Formula  Symmetry  System  Theory  Result
rhombohedral KDyS2(0001)/monoclinic V2O5(001) junction  -  -  r²SCAN+rVV10  work of separation 0.61 J/m²; shortest distance across 2.58 Å; interface dipole -4.99 eV
Zr4AuAg  P4/mmm  -  r²SCAN+D3(BJ)  formation energy -0.28 eV per atom
orthorhombic SrSnO3  Pnma  Li on Sr's site, in the growth that favours it most  r²SCAN with HSE06 band edges  formation energy with Fermi level in mid gap 1.59 eV
ordered Cs0.25K0.25Na0.5C  Pmm2  -  DFT-r2SCAN  highest zone-centre vibration of the computed cell 1890 cm⁻¹; energy of mixing from KNaC2 and CsNaC2 in the Pmmn structure 18.16 meV/atom
perovskite GdMnO3  -  -  r²SCAN+U  elastic constant (C44) 84.7 GPa; elastic constant (C55) 78.5 GPa; elastic constant (C66) 95.9 GPa
K2SrHfH8  I-4  -  DFT-r2SCAN  energy above hull 58 meV/atom; cohesive energy 2.81 eV/atom; density 3.42 g/cm³; formation energy with spin-orbit coupling -0.432 eV/atom
CoNi2PdAl4  R-3m  -  DFT-r2SCAN  quadrupole coupling size (Ni) 1.13 MHz; highest NQR line (Ni) 0.567 MHz
ordered BeMg0.5Cd0.5Se2  I-4  -  DFT-HSE06  calculated band gap 3.33 eV